Calculated properties

Formula, Symmetry, Case, Method, Remark, Result
Y2Te3, Fddd, at 300 K, r²SCAN+rVV10, -, lattice thermal conductivity (a) 2.8 W/(m K); lattice thermal conductivity (b) 3.1 W/(m K); lattice thermal conductivity (c) 2.8 W/(m K)
TaLuS4, C2/c, -, r²SCAN, -, theoretical smallest direct gap 0.937 eV
Zn3Sr2Ba2, R-3m, -, r²SCAN, -, absorption of a small sphere in water (400 to 700 nm) 40 μm²/μm³; absorption of a small sphere in water (700 to 1350 nm) 8.5 μm²/μm³
MnYbBaSe3, Cmcm, -, r²SCAN+rVV10, -, net moment 0.00 μB/atom
molybdenum digermanide, Pnma, free holes, r²SCAN + SOC, "The undoped crystal's own electrons and holes change the coefficient by 10 μV/K or more up to 10²¹ per cm³ at 300 K, up to 10²¹ at 600 K and up to 10²¹ at 900 K, and the second set's often at heavier doping and lower temperature too. Those values, of which some even have their sign reversed, hang on the overlap, and on giving electrons and holes the same relaxation time", Seebeck coefficient at 900 K (doping 1e+18 per cm³) -7 μV/K; Seebeck coefficient at 900 K (doping 1e+19 per cm³) -7 μV/K; Seebeck coefficient at 900 K (doping 1e+21 per cm³) 34 μV/K
Ti8MgS16, P-3m1, -, r²SCAN+rVV10, -, states at the Fermi level 0.43 per eV per atom
Nb2WCN2, Amm2, -, HSE06, -, lowest optical phonon at the zone centre (negative if imaginary) 165.2 cm⁻¹
AlNi5Fe2, P4/mmm, -, r²SCAN, -, largest atomic moment 3.04 μB; magnetisation 1.08 T; size of the spin polarisation at Fermi level 52 %; lead of parallel spins over the best other order 18 meV per magnetic atom